Compound & Symmetry & Method & Result \\
\hline
Co1 Mn3 Sn2 V2 & R3m, #160 & PBEsol & unit cell volume (hexagonal axes, Z = 3) 310.9 Å³ \\
Fe4 Mo1 V5 & P4/mmm, #123 & r2SCAN & unit cell volume 131.0 Å³; number of atoms in the cell 10 \\